When CsGa₃S₅ (space group P2₁/c, No. 14) (temp. 300 K) is calculated with r2SCAN+rVV10, the median vg (heat carriers, highest-κ direction) is 1.3 km/s and the median phonon lifetime (heat-carrying modes, κ_max direction) is 11 ps.
We ran r²SCAN on NaPdPS₄ (space group I4/mcm, No. 140) (temp. 300 K) and found that its median vg (heat carriers, highest-κ direction) is 3.6 km/s and its median phonon lifetime (heat-carrying modes, κ_max direction) is 2.1 ps.
We ran r²SCAN on Ge(PO₄)F (space group Pnma, No. 62) (temp. 300 K) and found that its median vg (heat carriers, highest-κ direction) is 3.5 km/s and its median phonon lifetime (heat-carrying modes, κ_max direction) is 5.7 ps.
We ran r2SCAN+U on InWO₄ (space group Cmmm, No. 65) (temp. 300 K) and found that its median vg (heat carriers, highest-κ direction) is 3.0 km/s and its median phonon lifetime (heat-carrying modes, κ_max direction) is 13 ps.
When suredaite (PbSnS₃) (temp. 600 K) is calculated with r2SCAN+rVV10, the κ-weighted median phonon group velocity for transport along the least conductive direction is 1.2 km/s and the median lifetime of phonons carrying heat along the worst-conducting direction is 13 ps.
When perite PbBiO₂Cl (temp. 300 K) is calculated with r²SCAN, the median vg (heat carriers, highest-κ direction) is 1.5 km/s and the median phonon lifetime (heat-carrying modes, κ_max direction) is 8.1 ps.
We ran r2SCAN+rVV10 on CoNb2S6 (space group P-1) (at 300 K) and found that its κ-weighted median phonon group velocity for transport along the least conductive direction is 1.6 km/s and its median lifetime of phonons carrying heat along the worst-conducting direction is 45 ps.
We ran r2SCAN+rVV10 on ordered Ga₀.₇₅Al₀.₂₅Se (space group P6₃mc, No. 186) (temp. 600 K) and found that its median vg (heat carriers, highest-κ direction) is 1.8 km/s and its median phonon lifetime (heat-carrying modes, κ_max direction) is 19 ps.
When SrSn₄Se₈ (space group R3̄m, No. 166) (temp. 300 K) is calculated with r2SCAN+rVV10, the median vg (heat carriers, highest-κ direction) is 1.2 km/s and the median phonon lifetime (heat-carrying modes, κ_max direction) is 7.8 ps.
We ran r2SCAN+rVV10 on Ba₂MgZrSe₅ (space group Cmc2₁, No. 36) (temp. 300 K) and found that its median vg (heat carriers, highest-κ direction) is 1.3 km/s and its median phonon lifetime (heat-carrying modes, κ_max direction) is 5.6 ps.
We ran r²SCAN on KLaP₂S₆ (space group P2₁/c, No. 14) (temp. 300 K) and found that its κ-weighted median phonon group velocity for transport along the least conductive direction is 0.86 km/s and its median lifetime of phonons carrying heat along the worst-conducting direction is 10 ps.
We ran r2SCAN+rVV10 on C₄H₈Cl₂CoO₂ (space group C2/c, No. 15) (temp. 300 K) and found that its median group velocity of heat-carrying phonons is 2.4 km/s.
We ran r2SCAN+U on BaMn(PO4)2 (space group P-3) (at 300 K) and found that its κ-weighted median phonon group velocity for transport along the least conductive direction is 2.4 km/s and its median lifetime of phonons carrying heat along the worst-conducting direction is 10 ps.
When TlPt₂Se₃ (space group P3̄m1, No. 164) (temp. 600 K) is calculated with r²SCAN, the median vg (heat carriers, highest-κ direction) is 1.3 km/s and the median phonon lifetime (heat-carrying modes, κ_max direction) is 10 ps.
We ran r2SCAN+rVV10 on Cu₂WTe₄ (space group P4̄2m, No. 111) (temp. 600 K) and found that its median vg (heat carriers, highest-κ direction) is 1.2 km/s and its median phonon lifetime (heat-carrying modes, κ_max direction) is 14 ps.
When paramontroseite VO2 (space group Pnma) (at 600 K) is calculated with r2SCAN+U, the median vg (heat carriers, highest-κ direction) is 3.2 km/s and the median phonon lifetime (heat-carrying modes, κ_max direction) is 1.7 ps.